{"formula": "L12 TaRh3", "xc": "PET-MAD-S 1.6 (machine-learned potential)", "unit-cell volume (4 atoms) [Å³]": 57.87, "volume per atom [Å³]": 14.47}
{"formula": "NbV5", "sg": "P-3m1", "xc": "DFT (r2SCAN)", "unit cell volume (6 atoms) [Å³]": 84.42, "volume per atom [Å³]": 14.07}
{"formula": "Ag2CdSiSe2Te2", "sg": "Fmm2", "xc": "DFT-PBEsol", "volume of the conventional unit cell [Å³]": 886.7, "number of atoms in the cell": 32}
{"formula": "Sc3AsOS2", "sg": "C2/m", "xc": "MACE-MPA-0 (machine-learned potential)", "unit-cell volume [Å³]": 543.0, "number of atoms in the cell": 28}